formula  symmetry  functional  result
TiCr3Al2C2  P3m1  DFT (PBEsol)  cell volume V 91.14 Å³; number of formula units Z 1
KBaBi  P-62m, No. 189  hybrid DFT (HSE06)  cell volume V 408.9 Å³; number of atoms in the cell 9; volume per atom 45.43 Å³